Q: What does HSE06 with spin–orbit coupling give for Ag2CdGeS4 (#121)?
A: The Seebeck coefficient S of the undoped material at 900 K is -660 μV K⁻¹.

Task: estimate the r²SCAN result for Ca5Mg4In4 (#87).
Answer: magnitude of the In quadrupole coupling constant 90.1 MHz and position of the highest-frequency peak in the indium NQR spectrum 14.2 MHz

Q: What does GGA-PBEsol give for ordered Sc0.2Al0.4Ga0.4N (#5) (remark: doubtful: it relaxed to a cell whose proportions differ from the given one's by over 8%)?
A: The mean atomic volume is 11.5 Å³/atom.

Q: What does r2SCAN+U give for Ni2Al2Ge2O9 (#165)?
A: The max. atomic moment is 1.66 μ_B, the magnetic polarization J is 0.00 T and the magnetic energy difference ΔE = E_other − E_FM (lowest-energy other order) is -4 meV per magnetic atom.

Task: estimate the r2SCAN+U result for K2InMoF6 (#59).
Answer: net magnetization 0.30 Bohr magnetons per atom

Task: estimate the r²SCAN result for tetragonal yttrium niobate (#88).
Answer: optical absorption threshold at 10 per micron 4.764 eV, reflectivity R(λ = 589 nm) 14.52 %, refractive index at 589 nm 2.232, optical constant k at λ = 589 nm 0.000 and refractive index at 193 nm 2.517

Q: What does r²SCAN give for Sr2Ru3O8 (#12)?
A: The net magnetization is 0.00 Bohr magnetons per atom.

Q: What does HSE06 with spin–orbit coupling give for holes in AlSe (aluminum monoselenide) (#194)?
A: The maximum power factor divided by relaxation time at 300 K is 9.2 ×10¹⁰ W/(m K² s) and the maximum power factor divided by relaxation time at 600 K is 19 ×10¹⁰ W/(m K² s).

Q: What does r²SCAN give for Mg2Ir5BeB2 (#127)?
A: The magnitude of the Be quadrupole coupling constant is 0.159 MHz, the position of the highest-frequency peak in the beryllium NQR spectrum is 0.079 MHz, the B-site V_zz is 0.33 ×10²¹ V/m², the magnitude of the B quadrupole coupling constant is 0.328 MHz and the position of the highest-frequency peak in the boron NQR spectrum is 0.165 MHz.

Q: What does r2SCAN+rVV10 give for Cd3MnS4 (#215)?
A: The energy above the convex hull is 13 meV atom⁻¹, the E_coh is 3.32 eV atom⁻¹ and the ρ is 4.48 g/cc.

Q: What does PET-OMAD-S (machine-learned potential) give for BaPdZn2 (R-3m) (+1.2% biaxial strain in the (0001) plane)?
A: The lowest Γ-point phonon frequency excluding acoustic modes (imaginary reported as negative) is 59.13 cm-1.

Q: What does r²SCAN give for RuAsTe (#14) (at 300 kelvin)?
A: The lattice thermal conductivity κ_L is 19 W/(m K), the lattice thermal conductivity without isotope scattering is 20 W/(m K), the lattice thermal conductivity including grain-boundary scattering (100 nm grains) is 10 W/(m K), the phonon thermal diffusivity D_ph is 9.6 mm²/s, the isochoric heat capacity Cv is 1.94 MJ/(m³ K) and the heat-capacity-weighted anharmonic phonon linewidth as a percentage of frequency is 0.22.

Task: estimate the r²SCAN result for Sr2PdPtO6 (#148).
Answer: high-frequency relative permittivity 19.2, ε_0 − ε_∞ 32.1, optical refractive index 4.39, birefringence magnitude 0.226, below-gap reflectance 0.395 and optical polarizability 25.5 Å³ per formula unit

Q: What does HSE06, with r2SCAN's spin-orbit correction give for BaAs2 (#7)?
A: The computed absorber band gap in the cell is 0.87 eV.

Task: estimate the LDA result for Ca3S2Te (#164).
Answer: electron effective mass 0.39 m_0

Q: What does r²SCAN give for AgMnIn4S8 (R3m) (at 300 K) (remark: metallic, and in good metals electrons carry most of the heat; the lattice part leaves out scattering by electrons, so may be too high)?
A: The κ_ph ∥ a is 2.3 W/(m K), the lattice contribution to the b-axis thermal conductivity is 2.3 W/(m K) and the lattice thermal conductivity along the c axis is 2.1 W/(m K).